Calculated properties

Q: What does r2SCAN, quasi-harmonic to first order, at constant pressure, with the electrons' part, if any give for YAl2C2 (space group P-3m1, #164)?
A: The r2SCAN isobaric heat capacity at 300 K is 94.0 J/(mol K).

Task: estimate the PBEsol+DMFT at 600 K with a fixed double counting result for Ni4Sb (space group I4/m, #87) (double counting: fixed, kelvin: 600).
Answer: relative DMFT spectral weight of the magnetic ions at the poorer gap edge (taken as 0 for no gap or a gap set by a wide band) 0.0 % and electronic heat capacity coefficient by DMFT 14.5 mJ/(mol K²)

Task: estimate the PBEsol, quasi-harmonic to first order, at constant pressure result for hexagonal ZrO (space group P-62m, #189).
Answer: constant-pressure heat capacity at 300 K calculated with PBEsol 40.4 J/(mol K)

Task: estimate the DFT (LDA) result for galena (PbS) (space group Fm-3m, #225) (relaxed from the rocksalt structure).
Answer: coefficient of linear expansion at 300 K averaged over the three principal axes 15.99 ppm/K, thermodynamic Grüneisen parameter γth at 300 K 2.031, molar heat capacity at constant pressure and 300 K 49.48 J/(mol K) and S at 298.15 K 85.10 J/(mol K)
Experiment gives it a linear thermal expansion coefficient of 20.3 10⁻⁶/K (cubic), a Grüneisen parameter of 2 (NaCl type), a heat capacity of 50.2 J/(mol K) (273 K) and a standard entropy of 91 J/(mol K) (298 K).